First-principles data

crystal  space group  system  theory  remark  metastable transition level ε(-2/-3) measured from the VBM [eV]  metastable transition level ε(-2/-3) measured down from the CBM [eV]
HfO2  Pca21  In on Hf's site  HSE06  some electrons of In_Hf(-3) may be the host's own; the host may rearrange around In_Hf(-3)  5.25  0.83